Simulation summary

* Sc2Al5Rh in I4/mmm, #139: PET-OMAD-S (machine-learned potential) mean linear expansion coefficient α at room temperature 12.50 ×10⁻⁶ K⁻¹, Grüneisen parameter at room temperature 1.682, heat capacity Cp at room temperature 184.00 J/(mol K), standard entropy at 298.15 K 216.48 J/(mol K)
* rock-salt ScN in Fm-3m: GGA-PBEsol mean linear expansion coefficient α at room temperature 7.640 ×10⁻⁶ K⁻¹, Grüneisen parameter at room temperature 1.752, heat capacity Cp at room temperature 38.18 J/(mol K), standard entropy at 298.15 K 29.92 J/(mol K); vs experiment: linear thermal expansion coefficient = 8.1 10⁻⁶/K (Debye-Scherrer X-ray diffraction), heat capacity = 37 J/(mol K), standard entropy = 7.1 cal/(mol K) (298 K)
* Zr3ScN4 in Pm-3m, #221: PET-OMAD-S (machine-learned potential) mean linear expansion coefficient α at room temperature 6.401 ×10⁻⁶ K⁻¹, Grüneisen parameter at room temperature 1.655, heat capacity Cp at room temperature 155.36 J/(mol K), standard entropy at 298.15 K 138.56 J/(mol K)
* Ga2AlAs3 in P3m1, #156: PET-OMAD-S (machine-learned potential) lowest zone-center optical phonon frequency (negative if imaginary) 52.96 cm⁻¹, mean linear expansion coefficient α at room temperature 5.140 ×10⁻⁶ K⁻¹, in-plane (⊥ c) coefficient of linear thermal expansion at room temperature 5.200 ×10⁻⁶ K⁻¹, linear thermal expansivity along c at room temperature 5.020 ×10⁻⁶ K⁻¹, Grüneisen parameter at room temperature 0.598, heat capacity Cp at room temperature 138.12 J/(mol K)
* PaAu2Al2 in I4/mmm, #139, element: Au: PBEsol, harmonic ratio of upper to lower edge frequency of the lowest phonon band gap (PBEsol, 1 if no gap) 1.39, E_ZPE from PBEsol phonons 30.2 meV per atom, phonon entropy at 298 K calculated with the PBEsol functional 191.0 J/(mol K), normalized first moment of the Au partial phonon DOS (PBEsol) 95 cm⁻¹, PBEsol ⟨F⟩ of Au 147 N/m, DFT-PBEsol per-axis ⟨u²⟩^(1/2) of Au at T = 0 K 0.0344 Å
* NaPd3O4 in Pm-3n, #223: PBEsol+DMFT at 600 K percentage of magnetic-ion-derived states at the poorer edge of the DMFT gap Eg, reported as 0 if Eg is zero or set by a wide band 0.0 %, electronic heat capacity coefficient by DMFT 6.40 mJ/(mol K²)
* BaAg2Cu2S3 in Cmcm: a learned potential, quasi-harmonic to first order, at constant pressure, on a structure that the potential relaxed and DFT didn't heat capacity at constant pressure at 300 K by a learned potential 194.4 J/(mol K)
* La2Hg6Cd8Zn3 in R-3m, #166: a learned potential, quasi-harmonic to first order, at constant pressure, on a structure that the potential relaxed and DFT didn't heat capacity at constant pressure at 300 K by a learned potential 492 J/(mol K)
* YSi in Cmcm: a learned potential, quasi-harmonic to first order, at constant pressure, on a structure that the potential relaxed and DFT didn't heat capacity at constant pressure at 300 K by a learned potential 46.0 J/(mol K)
* NaBa3SbO6 in R-3c, #167, element: Sb: r2SCAN, harmonic, at constant volume CV(298 K) from r2SCAN harmonic phonons 232 J/(mol K)
* Hf2ZrTiH4 in Cmmm, #65, element: H: PBEsol, harmonic, at constant volume vibrational heat capacity at 298 K from PBEsol harmonic phonon calculations 103.2 J/(mol K)
* PbGeS3 in Cc: a learned potential, harmonic, on a structure that the potential relaxed and DFT didn't MLIP ratio of the top to the bottom of the first phonon gap (1 if gapless) 1.17, vibrational zero-point energy calculated with a machine learning force field 37.5 meV per atom, vibrational contribution to the entropy at T = 298 K (ML potential) 174.0 J/(mol K)